With r²SCAN+rVV10, we obtain for Ce2 Cr1 Cs2 Se6 (C2/m) a states at the Fermi level per eV per atom of its element (Ce 5d) of 0.007, a states at the Fermi level per eV per atom of its element (Ce 4f) of 5.27, a states at the Fermi level per eV per atom of its element (Cr 3d) of 0.002 and a states at the Fermi level per eV per atom of its element (Se 4p) of 0.003. Calculations on Eu1 Ga2 (P6/mmm) with r2SCAN meta-GGA yield a states at the Fermi level per eV per atom of its element (Eu 5d) of 0.48, a states at the Fermi level per eV per atom of its element (Eu 4f) of 1.63, a states at the Fermi level per eV per atom of its element (Ga 4s) of 0.007 and a states at the Fermi level per eV per atom of its element (Ga 4p) of 0.34. With r2SCAN meta-GGA, we obtain for Ag6 Al1 Ba2 In1 (C2/m) a states at the Fermi level per eV per atom of its element (Ba 5d) of 0.56, a states at the Fermi level per eV per atom of its element (Ag 4d) of 0.040, a states at the Fermi level per eV per atom of its element (In 5s) of 0.041, a states at the Fermi level per eV per atom of its element (In 5p) of 0.71 and a states at the Fermi level per eV per atom of its element (Al 3p) of 0.66. With r2SCAN meta-GGA, we obtain for AgInSn (Ima2) a states at the Fermi level per eV per atom of its element (Ag 4d) of 0.066, a states at the Fermi level per eV per atom of its element (In 5s) of 0.15, a states at the Fermi level per eV per atom of its element (In 5p) of 0.32, a states at the Fermi level per eV per atom of its element (Sn 5s) of 0.11 and a states at the Fermi level per eV per atom of its element (Sn 5p) of 0.45. With r2SCAN meta-GGA, we obtain for Au7 Ba2 In1 (P-4m2) a states at the Fermi level per eV per atom of its element (Ba 5d) of 0.42, a states at the Fermi level per eV per atom of its element (Au 5d) of 0.090, a states at the Fermi level per eV per atom of its element (In 5s) of 0.096 and a states at the Fermi level per eV per atom of its element (In 5p) of 0.74. With r2SCAN meta-GGA, we obtain for Au1 Cu4 Ga2 (Immm) a states at the Fermi level per eV per atom of its element (Cu 3d) of 0.11, a states at the Fermi level per eV per atom of its element (Au 5d) of 0.091, a states at the Fermi level per eV per atom of its element (Ga 4s) of 0.094 and a states at the Fermi level per eV per atom of its element (Ga 4p) of 0.40. Calculations on Pd1 Si3 Y1 (P2/m) with r2SCAN meta-GGA yield a states at the Fermi level per eV per atom of its element (Y 4d) of 0.39, a states at the Fermi level per eV per atom of its element (Pd 4d) of 0.10 and a states at the Fermi level per eV per atom of its element (Si 3p) of 0.15. With r2SCAN meta-GGA, we obtain for As1 La1 Pd2 Sb1 (P4/nmm) a states at the Fermi level per eV per atom of its element (La 5d) of 0.32, a states at the Fermi level per eV per atom of its element (La 4f) of 0.095, a states at the Fermi level per eV per atom of its element (Pd 4d) of 0.22, a states at the Fermi level per eV per atom of its element (Sb 5s) of 0.024, a states at the Fermi level per eV per atom of its element (Sb 5p) of 0.38 and a states at the Fermi level per eV per atom of its element (As 4s) of 0.026. With r2SCAN meta-GGA, we obtain for ordered Hf0.75Zr0.25Mn2 (R3m) a states at the Fermi level per eV per atom of its element (Hf 5d) of 0.64, a states at the Fermi level per eV per atom of its element (Zr 4d) of 0.70 and a states at the Fermi level per eV per atom of its element (Mn 3d) of 0.44. With r2SCAN meta-GGA, we obtain for Ba1 In1 Ir1 Zn2 (P4/mmm) a states at the Fermi level per eV per atom of its element (Ba 5d) of 1.07, a states at the Fermi level per eV per atom of its element (Ir 5d) of 0.42, a states at the Fermi level per eV per atom of its element (Zn 3d) of 0.007, a states at the Fermi level per eV per atom of its element (In 5s) of 0.009 and a states at the Fermi level per eV per atom of its element (In 5p) of 0.36. Calculations on Cr1 N2 Zn1 (Pna21) with r2SCAN meta-GGA yield a states at the Fermi level per eV per atom of its element (Zn 3d) of 0.005, a states at the Fermi level per eV per atom of its element (Cr 3d) of 0.18 and a states at the Fermi level per eV per atom of its element (N 2p) of 0.056. Calculations on Ga2 Pd1 Pt2 Y1 (P-3m1) with r2SCAN meta-GGA yield a states at the Fermi level per eV per atom of its element (Y 4d) of 0.43, a states at the Fermi level per eV per atom of its element (Pd 4d) of 0.21, a states at the Fermi level per eV per atom of its element (Pt 5d) of 0.20, a states at the Fermi level per eV per atom of its element (Ga 4s) of 0.045 and a states at the Fermi level per eV per atom of its element (Ga 4p) of 0.42.